| crystal | symmetry | case | functional | remark | result | experiment |
|---|---|---|---|---|---|---|
| Li2O | Fm-3m | (110) surface, 14.6 Å film | r2SCAN meta-GGA | - | surface ionization potential (IP) 5.11 eV | - |
| Se4Te2Zr3 | - | ultrathin sheet | HISS | - | ionization potential (IP) 5.78 eV | - |
| monoclinic S2Se4Sn3 | No. 12 | ultrathin sheet, thickness 1 layer | r²SCAN+D3(BJ) | - | surface ionization potential (IP) 6.40 eV | - |
| half-Heusler CoSnTa | - | (110) face, CoSnTa termination above CoSnTa, from the bulk band edges | HSE06 hybrid DFT | - | surface ionization potential (IP) 5.15 eV | - |
| Zn2SnO4 | P4122 | (110) surface, ending in half a plane of Zn over ZnO, from the bulk band edges | HSE06 hybrid DFT | - | surface ionization potential (IP) 7.21 eV | Zn2SnO4 (Fd-3m): surface ionisation energy = 7.94 eV |
| monoclinic yttrium oxytungstate | - | (100) face, half a plane of YO2 termination above O, from the bulk band edges | r2SCAN meta-GGA | - | surface ionization potential (IP) 6.76 eV | - |
| rhombohedral ordered Ba0.8Ca0.2Te | No. 166 | (11-20) face, 7.2 Å thick film | r2SCAN meta-GGA | - | surface ionization potential (IP) 3.82 eV | - |
| orthorhombic ordered TlOCl0.5Br0.5 | No. 25 | ultrathin sheet, 3-layer stack | HSE06+D3 | doubtful | surface ionization potential (IP) 8.26 eV | - |
| orthorhombic ruthenium sesquisilicide | - | (110) face, Si termination above Si and 2 Ru, from the bulk band edges | HSE06 hybrid DFT | - | surface ionization potential (IP) 4.94 eV | - |
| cubic FeRh2S4 | No. 227 | (100) face, 2 S termination above 2 Rh, from the bulk band edges | r2SCAN meta-GGA | - | surface ionization potential (IP) 5.64 eV | - |
| cubic Ir3Si7 | No. 229 | (211) face, half a plane of Si termination above 2 Si, from the bulk band edges | r2SCAN meta-GGA | - | surface ionization potential (IP) 4.74 eV | - |
| YInO3 | Pnma | (001) surface, ending in O over 2 O and Y, from the bulk band edges | HSE06 hybrid DFT | - | surface ionization potential (IP) 6.35 eV | - |
| MgTi11O20 | Cm | (010) surface, ending in Ti2O2 over 2 O, from the bulk band edges | r²SCAN+U | - | surface ionization potential (IP) 2.47 eV | - |
| triclinic As2Cs4MnS8 | No. 2 | (-111) face, S termination above 2 Cs, from the bulk band edges | r²SCAN+rVV10 | - | surface ionization potential (IP) 4.36 eV | - |
| Ba2MgAl2As4 | C2/m | (010) surface, 8.1 Å film | DFT (PBEsol) | - | surface ionization potential (IP) 3.28 eV | - |
| euclase (AlBeHO5Si) | - | (001) face, H termination above O, from the bulk band edges | HSE06 hybrid DFT | - | surface ionization potential (IP) 8.89 eV | - |